InPtRhSc [I-4m2] was studied in r²SCAN, where its energy above the ground-state hull equals 2 meV/atom, its cohesive energy (E_coh) equals 5.36 eV atom⁻¹, its Fermi-level density of states equals 0.26 per eV per atom, its γ_band equals 2.48 mJ/(mol K²), its ρ_calc equals 11.3 g/cm3 and its formation energy with SOC equals -0.958 eV atom⁻¹. Sr2ZnGa4Ge3 [P-4m2] was studied in r²SCAN, where its energy above the ground-state hull equals 74 meV/atom, its cohesive energy (E_coh) equals 3.17 eV atom⁻¹, its Fermi-level density of states equals 0.23 per eV per atom, its γ_band equals 5.4 mJ/(mol K²) and its ρ_calc equals 5.72 g/cm3. Within PET-OMat, harmonic, at constant volume, on a structure that the potential relaxed and DFT didn't, Al3IrMo [Pnma] is found to have a MLIP harmonic C_V(298 K) of 111.0 J/(mol K). PdCuSe4 [P2/c] was studied in r²SCAN, where its energy above the ground-state hull equals 50 meV/atom, its cohesive energy (E_coh) equals 3.20 eV atom⁻¹, its Fermi-level density of states equals 0.66 per eV per atom, its γ_band equals 9.30 mJ/(mol K²) and its ρ_calc equals 6.55 g/cm3. Within r²SCAN, Al4CuPt3Th2 [P-4m2] is found to have an energy above the ground-state hull of 10 meV/atom, a cohesive energy (E_coh) of 5.74 eV atom⁻¹, a Fermi-level density of states of 0.59 per eV per atom, a γ_band of 14.0 mJ/(mol K²), a ρ_calc of 10.77 g/cm3 and a formation energy with SOC of -1.027 eV atom⁻¹. Within r²SCAN, CuTi5Sb3 [P63/mcm] is found to have an energy above the ground-state hull of 0.0 meV/atom, a cohesive energy (E_coh) of 4.43 eV atom⁻¹, a Fermi-level density of states of 0.53 per eV per atom, a γ_band of 11.25 mJ/(mol K²), a ρ_calc of 7.05 g/cm3 and a formation energy with SOC of -0.546 eV atom⁻¹. Within r²SCAN, Al2EuSi2 [P-3m1] is found to have an energy above the ground-state hull of 0.0 meV/atom, a cohesive energy (E_coh) of 4.14 eV atom⁻¹, a Fermi-level density of states of 0.33 per eV per atom, a γ_band of 3.90 mJ/(mol K²) and a ρ_calc of 4.06 g/cm3. KNbP2O8 [C2/c] was studied in r²SCAN, where its vibrational contribution to the entropy at 50 K equals 22 J/(mol K), its vibrational contribution to the entropy at 100 K equals 64 J/(mol K), its vibrational contribution to the entropy at 200 K equals 148 J/(mol K), its vibrational contribution to the entropy at 298 K equals 218 J/(mol K), its vibrational contribution to the entropy at 600 K equals 380 J/(mol K) and its vibrational contribution to the entropy at 1000 K equals 521 J/(mol K).